r²SCAN+U gives YMnCrO5 (P21/c) a site moments (Mn) of 3.24 μB and a site moments (Cr) of 1.87 μB.
r²SCAN gives La4YMg5 (P4/mmm) a site moments (Y) of 0.05 μB.
r²SCAN+U predicts that As1 Ba1 Mn1 O6 (P312, trigonal) has a site moments (Mn) of 2.41 μB and a site moments (O) of -0.12 μB.
r²SCAN gives Cr3 Mn2 V3 (Pmmm, orthorhombic) a site moments (Mn) of 2.58 μB.
r²SCAN predicts that LaCeCu2O2Se2 (P4mm) has a site moments (Ce) of 0.92 μB.
r²SCAN gives CuMn2Se2S2 (F-43m) a site moments (Mn) of 3.61 μB, a site moments (Se) of -0.15 μB and a site moments (S) of -0.07 μB.
r²SCAN+rVV10 gives Tl3U3NpS8 (R-3m) a site moments (U) of 2.36 μB and a site moments (Np) of 3.56 μB.
r²SCAN gives Fe5Ni6Cu (Cmmm) a site moments (Cu) of 0.06 μB.
r²SCAN+U gives Br6 Cs1 Np1 V1 (P312, trigonal) a site moments (Np) of 3.78 μB and a site moments (V) of 2.61 μB.
r²SCAN predicts that Ba2 Cs2 O6 Pu1 (C2/m, monoclinic) has a site moments (Pu) of 2.10 μB.